crystal & space group & theory & remark & magnetic moment per formula unit [μB] \\
\hline
EuPtAl2 & R3m & GGA-PBEsol & another spin order may be lower & 7.03 \\
Mn3FeLi2O8 & R3m, No. 160 & vdW-DF-cx & another spin order may be lower & 3.83 \\
Mn2Fe3V(PO4)6 & R3 & r2SCAN+U & - & 5.00 \\
GaIrMg2 & F-43m, No. 216 & r²SCAN & - & 0.00 \\
Cd4In3Ga5S16 & P-4 & r2SCAN+rVV10 & - & 0.00 \\
BiOCl & P4/ncc & r2SCAN+rVV10 & - & 0.00 \\
SnPt6Cr & P4/mmm, No. 123 & rVV10 & - & 2.95 \\
CuScTe2 & P3m1 & HSE & - & 0.00 \\
PdVTi3 & Ima2, No. 46 & r²SCAN & - & 0.09 \\
BaCoMnOS2 & P21/m & r²SCAN & - & 0.00 \\
PuO5Se & P2_1/m, No. 11 & r2SCAN+rVV10 & - & 2.00 \\
Co3AgCs2F12 & C2/m, No. 12 & r2SCAN+U & - & 4.00 \\
KCuMnS2 & I-4m2 & SCAN & other calculations of this phase find no net moment & 5.0 \\
FeGeOS & P212121 & r²SCAN & - & 0.00 \\
YBaCuCrO5 & P4mm & SCAN & another spin order may be lower & 2.91 \\
TmAgTe2 & P-421m & r²SCAN & other calculations of this phase find no net moment & 1.89 \\
Al2Pt2Y & P4/nmm, No. 129 & GGA-PBE & - & 0.00 \\
alpha-manganese molybdate & C2/m, No. 12 & r²SCAN & - & 0.00 \\
manganese ditelluride & P-3m1, No. 164 & HSEsol & - & 3.09 \\
rutile-type tantalum dioxide & - & r²SCAN & - & 0.00 \\
In2Eu & Imma, No. 74 & GGA-PBEsol & - & 7.15 \\
BiLi2Na & Fm-3m, No. 225 & r²SCAN & - & 0.00 \\
cesium hexachloroantimonate & C2/c, No. 15 & GGA-PBE & - & 0.00 \\
NiPtMnFe & P2/m, No. 10 & GGA-PBEsol & not the ground state; doubtful & 5.46 \\